{"compound": "rhombohedral strontium selenide SrSe", "space_group": "R3m", "method": "PET-MAD-S 1.6 (machine-learned potential)", "isotropic average of the lattice thermal conductivity tensor at 300 K [W/(m K)]": 5.563, "lattice thermal conductivity perpendicular to the c axis at 300 K [W/(m K)]": 5.431, "κL,c(300 K) [W/(m K)]": 5.827, "average κL at 300 K (isotopically pure) [W/(m K)]": 5.735}
{"compound": "amorphous As43Se57", "method": "r2SCAN+D3", "remark": "a learned potential made the glass", "formation energy per atom [eV per atom]": -0.023}
{"compound": "SrCaO4", "space_group": "C2", "method": "HLE17", "harmonic average of the effective mass of holes over crystal directions [m_e]": 1.915}
{"compound": "Hf2PtAl2", "space_group": "P4/mbm", "method": "r²SCAN", "real part ε1 of the complex permittivity for 633 nm light": 8.9, "imaginary part of the dielectric function at 633 nm": 23}
{"compound": "LiBr·H2O", "space_group": "Cmcm", "system": "Li migration by the interstitial mechanism, charge: 1, path: the easiest", "method": "r2SCAN on a learned potential's paths", "activation barrier for hopping [eV]": 0.28}
{"compound": "cubic Pt7Pd intermetallic", "space_group": "Fm-3m", "system": "(001) plane strained biaxially by +1.5%", "method": "LAK", "mean density of states in a window of roughly ±0.2 eV centred on EF [states/eV per atom]": 1.834}
{"compound": "orthorhombic magnesium zinc oxide MgZn2O3", "space_group": "Imm2", "system": "F_O defect, 2b (0 0.5 0.74), allowed μi giving the lowest defect E_form", "method": "r2SCAN with HSE06 band edges", "E_form (EF at midgap) [eV]": -0.30}
{"compound": "WSi2/Si(001) Schottky junction, with interfacial S", "method": "r2SCAN with HSE06 band edges", "remark": "this method failed its lab check", "φBn [eV]": 0.53, "φBp [eV]": 0.59}